First-principles data

Formula  Space group  Method  Remark  Result
cubic gallium nitride  -  r²SCAN  -  cell volume (Z = 4) 91.36 Å³
Hf8Rh2AgAu  I4/mmm  MACE-MPA-0 (machine-learned potential)  -  cell volume 470.0 Å³; number of formula units Z 2; volume per atom 19.58 Å³
BaRhAsF  P4/nmm  r²SCAN  -  cell volume (Z = 2) 165.3 Å³
BaPdP  I41md  r²SCAN  -  cell volume 288.9 Å³; number of atoms in the cell 12; volume per atom 24.08 Å³
indium niobate (InNbO4)  P2/c  SevenNet-l3i5+D3(BJ) (machine-learned potential)  -  cell volume 148.7 Å³; number of atoms in the cell 12
Sr3GeO5  I4cm  r2SCANh  -  cell volume 529.9 Å³; number of atoms in the cell 36; volume per atom 14.72 Å³
MgPt3Cu2  Cmmm  r²SCAN  -  cell volume (Z = 4) 338.2 Å³; volume per atom 14.09 Å³
Sc4TiO8  C2/m  r²SCAN  -  cell volume (26 atoms) 316.3 Å³
CdHg4SSe4  Imm2  r2SCAN+D4  -  cell volume 567.2 Å³; number of formula units Z 2
Ni5CuSn6  P-3m1  SevenNet-l3i5 (machine-learned potential)  -  cell volume (Z = 1) 210.8 Å³
Ti(TeO3)2  P21/c  r²SCAN  -  cell volume (Z = 2) 275.9 Å³; volume per atom 15.33 Å³
TiTa2IrCo8  Cm  GGA-PBE  -  cell volume 293.5 Å³; number of atoms in the cell 24
Ti3O  R-3c  PBEsol+U  -  cell volume (hexagonal axes) 341.5 Å³; number of atoms in the cell 24
α-Ti  P63/mmc  PET-MAD-S 1.6 (machine-learned potential)  -  cell volume (2 atoms) 34.89 Å³; volume per atom 17.45 Å³
YAgTe2  P-421m  r2SCAN+rVV10  -  cell volume (8 atoms) 235.0 Å³
CaRuO4  I41/a  GGA-PBEsol  not the ground state  cell volume 304.4 Å³; number of formula units Z 4; volume per atom 12.68 Å³
Pt6Ge3Si  Amm2  r²SCAN  -  cell volume 318.5 Å³; number of atoms in the cell 20
LuZrTaO6  P42nm  r2SCAN+rVV10  -  cell volume (Z = 2) 228.3 Å³
TiMoS3Se  P3m1  LDA  -  cell volume (6 atoms) 107.4 Å³
BaSr2InO  P4/mmm  r²SCAN  -  cell volume 149.3 Å³; number of atoms in the cell 5; volume per atom 29.86 Å³
MgPbSn2O6  R3  MACE-MPA-0 (machine-learned potential)  -  cell volume (hexagonal axes) 400.5 Å³; number of atoms in the cell 30; volume per atom 13.35 Å³
P4SeO7  P-1  MACE-MPA-0+D3(BJ) (machine-learned potential)  -  cell volume (24 atoms) 383.7 Å³
sulvanite-type copper niobium sulfide  -  AM05+U  -  cell volume (8 atoms) 163.3 Å³
Mg2AgGaSe2S2  Fmm2  GGA-PBEsol  -  cell volume 747.3 Å³; number of atoms in the cell 32; volume per atom 23.35 Å³
TaWMo2C4  Pmm2  r²SCAN  -  cell volume 85.07 Å³; number of formula units Z 1
BiCmS3  Pnma  r²SCAN  -  cell volume 486.6 Å³; number of atoms in the cell 20
TaNiAgAl  F-43m  LDA  -  cell volume 231.5 Å³; number of atoms in the cell 16; volume per atom 14.47 Å³
WCu3  Immm  HSE  -  cell volume 101.6 Å³; number of atoms in the cell 8; volume per atom 12.70 Å³
Ni12O13  R-3  HSE  -  cell volume (hexagonal axes) 697.5 Å³; number of atoms in the cell 75; volume per atom 9.300 Å³
Cd3BeSe4  P-43m  r²SCAN  -  cell volume (Z = 1) 203.6 Å³
monoclinic B2S3  P21/c  r²SCAN  -  cell volume 851.6 Å³; number of atoms in the cell 40
K3RbMgAs2  R3m  r²SCAN  -  cell volume (hexagonal axes) 842.1 Å³; number of atoms in the cell 21